First-principles data

Calculations on MoP (space group Pnma) with DFT-r2SCAN yield a Drude plasma energy of 3.5 eV, a root-mean-square Fermi velocity of 0.38 ×10⁶ m/s, a Fermi-level density of states g(EF) summed over spin of 0.47 per eV per atom, a λe-ph of 0.45, a λtr of 0.47 and a phonon energy ħω where cumulative λtr(ω) reaches λtr/2 of 23 meV.

With vdW-DF, we obtain for the (11-20) Ti4SiC2Sb surface (space group P-6m2) (4.7 Å thick) (remark: doubtful: it includes the strain energy of another functional's geometry) a specific surface energy of 1.84 J/m2.